| compound | space group | theory | result |
|---|---|---|---|
| MgCrN2 | I-42d | GGA-PBE | conventional cell volume 189.0 Å³; number of atoms in the cell 16 |
| Si-II | - | WC | unit cell volume (4 atoms) 60.92 Å³; volume per atom 15.23 Å³ |
| Sc$_4$In$_4$AlGaN$_{10}$ | Pm, No. 6 | GGA-PBEsol | unit cell volume 225.2 Å³; number of atoms in the cell 20 |
| MgSi | P2$_{1}$/m, monoclinic | r2SCAN meta-GGA | unit-cell volume 226.9 Å³; number of atoms in the cell 12; volume per atom 18.91 Å³ |